First-principles data

| formula | symmetry | theory | average atomic basin volume of scandium from Bader analysis [Å3] | average atomic basin volume of ruthenium from Bader analysis [Å3] | average atomic basin volume of iridium from Bader analysis [Å3] | average atomic basin volume of carbon from Bader analysis [Å3] |
|---|---|---|---|---|---|---|
| ScRu2IrC | P4/mmm | r²SCAN | 9.7 | 16.1 | 18.2 | 7.2 |